Calculated properties

When Al2Ga5Sb7 (I-4m2, #119) is calculated with PET-MAD-S 1.6+D3(BJ) (machine-learned potential), the B0 is 52 GPa.
We ran r2SCAN and r2SCAN+rVV10 on Ag2TeSeS2 (Cc) and found that its electronic dielectric constant is 9.76, its vibrational part of the static dielectric constant is 5.03, its real part of the refractive index is 3.12, its linear birefringence is 0.208, its reflectivity below the band gap is 0.265 and its high-frequency polarizability α∞ is 25.1 Å³ per formula unit.
We ran r2SCAN+rVV10 on Mo2Se2Te4W (P3m1, #156) and found that its energy above the ground-state hull is 65 meV per atom, its atomization energy per atom is 4.32 eV atom⁻¹, its calculated density is 7.82 g/cm³ and its SOC-corrected formation energy is -0.329 eV atom⁻¹.
We ran MACE-MPA-0 (machine-learned potential) on BiNa2Se4Y (P2/m, #10) and found that its wavenumber of the lowest-lying optical phonon at the Brillouin zone centre (negative if imaginary) is 51.33 cm⁻¹.